Simulation summary

Q: What does r2SCAN meta-GGA give for Sr2ZnIn7 (space group P-4m2)?
A: The zz component of the Sr electric-field-gradient tensor in its principal axis system is 1.89 ×10²¹ V/m², the asymmetry parameter η of the Sr EFG tensor is 0.41, the unsigned quadrupole coupling constant (QCC) of Sr is 13.9 MHz, the highest Sr NQR frequency is 2.28 MHz, the zz component of the Zn electric-field-gradient tensor in its principal axis system is -3.67 ×10²¹ V/m² and the asymmetry parameter η of the Zn EFG tensor is 0.00.

Q: What does r2SCAN meta-GGA give for Na2CaHfO4 (space group P2/m)?
A: The V/N is 12.8 A^3/atom.

Task: estimate the DFT (PBEsol) result for AgCuGa2S2Te2 (space group C2) (on the lattice of AgCuIn2S2Te2).
Answer: frequency of the lowest Γ-point optical mode (negative values denote imaginary frequencies) 42.99 cm-1

Q: What does r2SCAN meta-GGA give for CaAuGe2 (space group Cmcm)?
A: The wavelength of the reflectance dip is 520 nm and the reflectance at the dip is 39 %.

Q: What does r²SCAN+U+rVV10 give for Li4MnBr6F (space group F-43m)?
A: The imaginary part of the interband dielectric function at 3 eV is 0.82 and the imaginary part of the interband dielectric function at 5 eV is 1.2.

Q: What does DFT (PBEsol) give for Nb2RuNiSn2 (space group I-42d)?
A: The V/N is 18.4 A^3/atom.

Task: estimate the r2SCAN meta-GGA result for Ag8Ga2Al (space group C2/m).
Answer: spectral width of the hyperbolic regime 0.00 eV and mean interband ε″ (800–2500 nm) 37

Q: What does r²SCAN and r²SCAN+rVV10 give for MgIn2SnAs4 (space group I-42m)?
A: The static dielectric constant κ is 13.6.

Task: estimate the r²SCAN+rVV10 result for Ba4InO (space group Cmcm).
Answer: exfoliation energy (E_exf) 44.9 meV/Å^2, layer exfoliation energy (ΔE_exf) 162 meV atom⁻¹, monolayer density of states at the Fermi level 0.20 per eV per atom, monolayer band overlap 0.14 eV and work function of the layer 2.24 eV

Task: estimate the r²SCAN+rVV10 result for Ag2IF (space group Cmce).
Answer: zz component of the I electric-field-gradient tensor in its principal axis system 17.7 ×10²¹ V/m², asymmetry parameter η of the I EFG tensor 0.46, unsigned quadrupole coupling constant (QCC) of I 295 MHz, highest I NQR frequency 85.1 MHz, zz component of the F electric-field-gradient tensor in its principal axis system 3.86 ×10²¹ V/m² and asymmetry parameter η of the F EFG tensor 0.26

Q: What does r²SCAN+rVV10 give for R-3m RbLaS2(0001) with a P6/mmm NdGa2(0001) overlayer (remark: this method failed a lab check: work of separation)?
A: The work of separation per unit area is 0.407 J m-2.

Q: What does r²SCAN+rVV10 give for La4Sb2N (space group I4/mmm)?
A: The average volume of lanthanum atoms by Bader partitioning is 24.8 Å³, the average volume of antimony atoms by Bader partitioning is 45.5 Å³ and the average volume of nitrogen atoms by Bader partitioning is 14.8 Å³.

Q: What does r2SCAN meta-GGA give for Ca3AsClBr2 (space group P4/mmm)?
A: The calculated bandgap energy is 2.03 eV.

Q: What does r2SCAN meta-GGA give for ordered SnS1.5Se0.25Te0.25 (space group R3m)?
A: The hole eff. mass (directional harmonic avg.) is 0.940 m₀.

Task: estimate the r2SCAN meta-GGA result for SrVHO2 (space group P4/mmm).
Answer: spacing between the uppermost valence band and the next one of like spin 0.00 eV

Task: estimate the HSE06 + spin-orbit coupling result for hole transport in BiScO4 (space group P2/c).
Answer: Seebeck coefficient α for a doping density of 1e+18/cm³ at room temperature 733 uV/K, Seebeck coefficient α for a doping density of 1e+19/cm³ at room temperature 535 uV/K, Seebeck coefficient α for a doping density of 1e+20/cm³ at room temperature 338 uV/K and Seebeck coefficient α for a doping density of 1e+21/cm³ at room temperature 154 uV/K